Ir2MnAl (P4/mmm) by DFT-r2SCAN -> volume of the unit cell (Z = 1) 54.56 Å³
Au2GaSn (Pmmn) by DFT-r2SCAN -> volume of the conventional unit cell 166.1 Å³, number of atoms in the cell 8
ordered CdS0.2Te0.8 (Imm2) by DFT-HSE06 -> unit cell volume 662.4 Å³, number of atoms in the cell 20, volume per atom 33.12 Å³
Hf3TiAu4 (Fmm2) by MACE-MPA-0 (machine-learned potential) -> unit cell volume (32 atoms) 608.2 Å³, volume per atom 19.01 Å³
Al3BO6 (Pnma) by DFT-r2SCAN -> volume of the unit cell 330.0 Å³, number of atoms in the cell 40, volume per atom 8.250 Å³
Ta2W4Ti (R-3m) by PET-OMat-S (machine-learned potential) -> conventional cell volume (hexagonal axes) 350.3 Å³, number of atoms in the cell 21, volume per atom 16.68 Å³
rock-salt scandium bismuthide (Fm-3m) by DFT-PBE -> unit cell volume (8 atoms) 220.1 Å³, volume per atom 27.51 Å³
Ba2Cu2ZrS5 (C2/m) by r2SCAN+rVV10 -> unit cell volume (20 atoms) 438.4 Å³
HgIn4Te3 (P2_1/m) by r2SCAN+rVV10 -> conventional cell volume 458.9 Å³, number of formula units Z 2
layered α-lithium aluminate by rigid-ion Morse (force field) -> unit cell volume (hexagonal axes, 12 atoms) 95.33 Å³
MoWAu8 (Cmmm) by HSE03 -> volume of the conventional unit cell 339.8 Å³, number of formula units Z 2, volume per atom 16.99 Å³
C6H16CdN2O11 (C2/c) by r2SCAN+rVV10 -> unit cell volume (144 atoms) 1233 Å³
Y3CuZn2 (P4/mmm) by DFT-r2SCAN -> conventional cell volume 132.0 Å³, number of atoms in the cell 6
sodium tetraiodoindate (I-4) by DFT-r2SCAN -> volume of the unit cell 598.8 Å³, number of atoms in the cell 12
SrPdSb (P-6m2) by TM -> volume of the conventional unit cell (3 atoms) 78.75 Å³, volume per atom 26.25 Å³
HfNb5C6 (C2/m) by DFT-r2SCAN -> unit cell volume (Z = 2) 274.3 Å³
KCuS2 (Cmcm) by DFT-r2SCAN -> cell volume 467.8 Å³, number of formula units Z 4
CsBa (Pm-3m) by DFT (LDA) -> unit-cell volume (Z = 1) 135.9 Å³
L12 ThRh3 by DFT-PBEsol -> volume of the conventional unit cell 67.32 Å³, number of formula units Z 1
LiI (Fm-3m) by DFT-PBE -> unit cell volume (8 atoms) 221.4 Å³, volume per atom 27.68 Å³
U4Co3Ni (Pmm2) by DFT-r2SCAN -> conventional cell volume 136.1 Å³, number of atoms in the cell 8, volume per atom 17.01 Å³
ordered Zr0.125Ti0.875N (P2/m) by MACE-MPA-0 (machine-learned potential) -> conventional cell volume (16 atoms) 158.5 Å³, volume per atom 9.909 Å³
Mg4Pt2GaGe (P-6m2) by DFT-r2SCAN -> unit cell volume 141.2 Å³, number of formula units Z 1
hexagonal GdPdAl by HISS -> unit cell volume 183.6 Å³, number of atoms in the cell 9